WCrNiIr [Pmmm] | DFT (r2SCAN) | plasma energy ħω_p: 5.15 eV | rms electron group velocity at E_F: 5.47 ×10⁵ m/s | product of resistivity and mean free path: 10.7 ×10⁻¹⁶ Ω m² | minimum plasma frequency: 4.80 eV | largest intraband plasma frequency: 5.45 eV | ρλ along the most favorable axis: 9.81 ×10⁻¹⁶ Ω m²
ZrNb3 [Immm] | DFT (r2SCAN) | plasma energy ħω_p: 6.56 eV | rms electron group velocity at E_F: 4.52 ×10⁵ m/s | product of resistivity and mean free path: 5.63 ×10⁻¹⁶ Ω m² | minimum plasma frequency: 6.18 eV | largest intraband plasma frequency: 7.18 eV | ρλ along the most favorable axis: 4.51 ×10⁻¹⁶ Ω m²
Ca4CrCo2C5 [C2/m] | DFT (r2SCAN) | plasma energy ħω_p: 1.75 eV | rms electron group velocity at E_F: 2.37 ×10⁵ m/s | product of resistivity and mean free path: 41.5 ×10⁻¹⁶ Ω m² | minimum plasma frequency: 0.70 eV | largest intraband plasma frequency: 2.70 eV | ρλ along the most favorable axis: 18.0 ×10⁻¹⁶ Ω m²
Y4NSeS2 [P2/m] | DFT (r2SCAN) | plasma energy ħω_p: 3.39 eV | rms electron group velocity at E_F: 4.99 ×10⁵ m/s | product of resistivity and mean free path: 23.2 ×10⁻¹⁶ Ω m² | minimum plasma frequency: 2.64 eV | largest intraband plasma frequency: 3.85 eV | ρλ along the most favorable axis: 19.4 ×10⁻¹⁶ Ω m²
Sc3Ni7Si4 [C2/m] | DFT (r2SCAN) | plasma energy ħω_p: 2.63 eV | rms electron group velocity at E_F: 2.48 ×10⁵ m/s | product of resistivity and mean free path: 19.0 ×10⁻¹⁶ Ω m² | minimum plasma frequency: 2.12 eV | largest intraband plasma frequency: 3.01 eV | ρλ along the most favorable axis: 13.5 ×10⁻¹⁶ Ω m²
BaZn2Ga3 [P6/mmm] | DFT (r2SCAN) | plasma energy ħω_p: 6.85 eV | rms electron group velocity at E_F: 10.3 ×10⁵ m/s | product of resistivity and mean free path: 11.4 ×10⁻¹⁶ Ω m² | minimum plasma frequency: 6.64 eV | largest intraband plasma frequency: 7.25 eV | ρλ along the most favorable axis: 10.6 ×10⁻¹⁶ Ω m²
Hf5MoIn2 [I4/mmm] | DFT (r2SCAN) | plasma energy ħω_p: 2.69 eV | rms electron group velocity at E_F: 3.03 ×10⁵ m/s | product of resistivity and mean free path: 22.3 ×10⁻¹⁶ Ω m² | minimum plasma frequency: 2.36 eV | largest intraband plasma frequency: 2.83 eV | ρλ along the most favorable axis: 20.4 ×10⁻¹⁶ Ω m²
Np2AsH2Se [P-3m1] | DFT (r2SCAN) | plasma energy ħω_p: 1.57 eV | rms electron group velocity at E_F: 1.62 ×10⁵ m/s | product of resistivity and mean free path: 34.4 ×10⁻¹⁶ Ω m² | minimum plasma frequency: 1.17 eV | largest intraband plasma frequency: 1.73 eV | ρλ along the most favorable axis: 28.9 ×10⁻¹⁶ Ω m²
NbAlB4 [P6/mmm] | DFT (r2SCAN) | plasma energy ħω_p: 4.72 eV | rms electron group velocity at E_F: 8.14 ×10⁵ m/s | product of resistivity and mean free path: 18.5 ×10⁻¹⁶ Ω m² | minimum plasma frequency: 4.05 eV | largest intraband plasma frequency: 5.03 eV | ρλ along the most favorable axis: 16.4 ×10⁻¹⁶ Ω m²
ScZr4Ru [C2/m] | DFT (r2SCAN) | plasma energy ħω_p: 3.00 eV | rms electron group velocity at E_F: 2.99 ×10⁵ m/s | product of resistivity and mean free path: 18.0 ×10⁻¹⁶ Ω m² | minimum plasma frequency: 2.92 eV | largest intraband plasma frequency: 3.05 eV | ρλ along the most favorable axis: 16.9 ×10⁻¹⁶ Ω m²
Zr3CS3 [P2_1/m] | DFT (r2SCAN) | plasma energy ħω_p: 2.31 eV | rms electron group velocity at E_F: 4.16 ×10⁵ m/s | product of resistivity and mean free path: 42.1 ×10⁻¹⁶ Ω m² | minimum plasma frequency: 1.08 eV | largest intraband plasma frequency: 3.61 eV | ρλ along the most favorable axis: 18.1 ×10⁻¹⁶ Ω m²
Ag2Zn3Al2 [C2/m] | DFT (r2SCAN) | plasma energy ħω_p: 7.55 eV | rms electron group velocity at E_F: 11.0 ×10⁵ m/s | product of resistivity and mean free path: 10.2 ×10⁻¹⁶ Ω m² | minimum plasma frequency: 5.15 eV | largest intraband plasma frequency: 8.92 eV | ρλ along the most favorable axis: 7.70 ×10⁻¹⁶ Ω m²
Th6Mg23 [Fm-3m] | DFT (r2SCAN) | plasma energy ħω_p: 2.07 eV | rms electron group velocity at E_F: 2.27 ×10⁵ m/s | product of resistivity and mean free path: 29.7 ×10⁻¹⁶ Ω m²
MnGeO [Pmn2_1] | DFT (r2SCAN) | plasma energy ħω_p: 4.10 eV | rms electron group velocity at E_F: 6.79 ×10⁵ m/s | product of resistivity and mean free path: 21.0 ×10⁻¹⁶ Ω m² | minimum plasma frequency: 1.97 eV | largest intraband plasma frequency: 6.08 eV | ρλ along the most favorable axis: 9.99 ×10⁻¹⁶ Ω m²
BaSrAgGe [F-43m] | DFT (r2SCAN) | plasma energy ħω_p: 3.60 eV | rms electron group velocity at E_F: 4.44 ×10⁵ m/s | product of resistivity and mean free path: 21.3 ×10⁻¹⁶ Ω m²
Y6AgGe2 [P-62m] | DFT (r2SCAN) | plasma energy ħω_p: 1.91 eV | rms electron group velocity at E_F: 2.79 ×10⁵ m/s | product of resistivity and mean free path: 42.2 ×10⁻¹⁶ Ω m² | minimum plasma frequency: 1.13 eV | largest intraband plasma frequency: 2.90 eV | ρλ along the most favorable axis: 20.5 ×10⁻¹⁶ Ω m²
MnPd3Ge2 [Pnma] | DFT (r2SCAN) | plasma energy ħω_p: 3.26 eV | rms electron group velocity at E_F: 4.56 ×10⁵ m/s | product of resistivity and mean free path: 25.1 ×10⁻¹⁶ Ω m² | minimum plasma frequency: 2.85 eV | largest intraband plasma frequency: 3.93 eV | ρλ along the most favorable axis: 15.8 ×10⁻¹⁶ Ω m²
Sc3Zn4Ge2 [P-62m] | DFT (r2SCAN) | plasma energy ħω_p: 2.65 eV | rms electron group velocity at E_F: 3.46 ×10⁵ m/s | product of resistivity and mean free path: 25.8 ×10⁻¹⁶ Ω m² | minimum plasma frequency: 2.59 eV | largest intraband plasma frequency: 2.75 eV | ρλ along the most favorable axis: 22.9 ×10⁻¹⁶ Ω m²
YSc [Pmma] | DFT (r2SCAN) | plasma energy ħω_p: 2.72 eV | rms electron group velocity at E_F: 3.12 ×10⁵ m/s | product of resistivity and mean free path: 21.8 ×10⁻¹⁶ Ω m² | minimum plasma frequency: 2.13 eV | largest intraband plasma frequency: 3.40 eV | ρλ along the most favorable axis: 14.9 ×10⁻¹⁶ Ω m²
V2Ni [Fmmm] | DFT (r2SCAN) | plasma energy ħω_p: 5.38 eV | rms electron group velocity at E_F: 3.84 ×10⁵ m/s | product of resistivity and mean free path: 6.82 ×10⁻¹⁶ Ω m² | minimum plasma frequency: 4.58 eV | largest intraband plasma frequency: 6.69 eV | ρλ along the most favorable axis: 4.25 ×10⁻¹⁶ Ω m²
Hf2ZrCo4Si4 [Immm] | DFT (r2SCAN) | plasma energy ħω_p: 2.37 eV | rms electron group velocity at E_F: 2.75 ×10⁵ m/s | product of resistivity and mean free path: 25.8 ×10⁻¹⁶ Ω m² | minimum plasma frequency: 1.54 eV | largest intraband plasma frequency: 3.09 eV | ρλ along the most favorable axis: 16.1 ×10⁻¹⁶ Ω m²
Cu2Au3In [Cmmm] | DFT (r2SCAN) | plasma energy ħω_p: 8.01 eV | rms electron group velocity at E_F: 11.8 ×10⁵ m/s | product of resistivity and mean free path: 9.23 ×10⁻¹⁶ Ω m² | minimum plasma frequency: 7.93 eV | largest intraband plasma frequency: 8.16 eV | ρλ along the most favorable axis: 8.77 ×10⁻¹⁶ Ω m²
VNi6Zn5 [Cmmm] | DFT (r2SCAN) | plasma energy ħω_p: 3.50 eV | rms electron group velocity at E_F: 3.19 ×10⁵ m/s | product of resistivity and mean free path: 13.8 ×10⁻¹⁶ Ω m² | minimum plasma frequency: 2.39 eV | largest intraband plasma frequency: 4.32 eV | ρλ along the most favorable axis: 9.25 ×10⁻¹⁶ Ω m²
Mg2Ru5GaB2 [Pmc21] | DFT (r2SCAN) | plasma energy ħω_p: 3.52 eV | rms electron group velocity at E_F: 3.01 ×10⁵ m/s | product of resistivity and mean free path: 14.8 ×10⁻¹⁶ Ω m² | minimum plasma frequency: 1.56 eV | largest intraband plasma frequency: 5.63 eV | ρλ along the most favorable axis: 6.53 ×10⁻¹⁶ Ω m²